Simulation summary

## trigonal RhIr<sub>2</sub>Si<sub>2</sub> (P-3m1)
DFT-r2SCAN results
mean Bader effective charge Q<sub>B</sub> of Rh: -0.49 e
mean Bader effective charge Q<sub>B</sub> of Ir: -1.29 e
mean Bader effective charge Q<sub>B</sub> of Si: 1.53 e

## Pd in place of Mo at the interface of MoSi2(110) on Si(001), 0.56×10¹⁴ per cm²
DFT-r2SCAN results
remark: another sort of site lies lower; a nearly equal site gives another shift; an idealized interface; this method failed its lab check
E(solute at interface) − E(solute in bulk MoSi<sub>2</sub>): -1.44 eV
change in n-type Schottky barrier height (doped − undoped): 0.01 eV

## Ti5In2Ga (I4/mmm)
DFT-r2SCAN results
modulus of rigidity (G): 57.2 GPa
Young's modulus E: 146 GPa
Poisson ratio: 0.27
ρ: 6.28 g/cm^3
bulk modulus: 106 GPa
universal anisotropy index A^U: 1.9

## hexagonal LaHTe (P-6m2)
DFT-r2SCAN results
average electron effective mass: 0.36 mₑ

## rhombohedral Na<sub>4</sub>CrIr<sub>3</sub>S<sub>8</sub> (R-3m)
DFT-r2SCAN results
effective mass of holes in the a–b plane: 1.7 mₑ
c-axis hole effective mass: 1.4 mₑ

## InSb, cobalt dopant on an indium site (CoIn), optimal growth conditions for forming the defect
r²SCAN+rVV10 with HSE06 band edges results
remark: further charges may be stable
defect formation energy at mid-gap: 1.39 eV

## monoclinic CrNb<sub>2</sub>Te<sub>4</sub> (C2/m)
DFT-r2SCAN results
remark: metallic, and in good metals electrons carry most of the heat
K/G: 1.80
longitudinal speed of sound: 3.90 km/s
S-wave velocity V<sub>S</sub>: 2.20 km/s
mean sound speed: 2.45 km/s
Debye temperature: 251 K
minimum phonon thermal conductivity: 0.55 W m⁻¹ K⁻¹

## SrPtGe (I41md)
DFT-r2SCAN results
plasma energy ħω_p: 2.35 eV
root mean square (RMS) electron velocity on the Fermi surface: 3.55 ×10⁵ m/s
resistivity–mean free path product (ρλ): 39.2 ×10⁻¹⁶ Ω m²
smallest intraband plasma frequency: 2.32 eV
largest principal plasma frequency: 2.41 eV
resistivity–mean free path product along the best axis: 33.3 ×10⁻¹⁶ Ω m²

## rhombohedral Sc<sub>4</sub>RhAgGa<sub>2</sub> (R-3m)
DFT-r2SCAN results
B<sub>0</sub>: 100 GPa

## hexagonal ZrNiCuAl (P-6m2)
EAM (force field) results
frequency of the lowest Γ-point optical mode (negative values denote imaginary frequencies): 88.95 cm^-1

## cubic NaCl(100) on an orthorhombic PdSe<sub>2</sub>(001) substrate
r²SCAN+rVV10 with HSE06 band edges results
valence band offset E<sub>v</sub>(NaCl) − E<sub>v</sub>(PdSe<sub>2</sub>): -2.58 eV

## trigonal Zr<sub>3</sub>TiC<sub>2</sub>Sn<sub>2</sub> (P3m1)
PET-OMAD-S (machine-learned potential) results
formation energy per atom: -0.9 eV atom⁻¹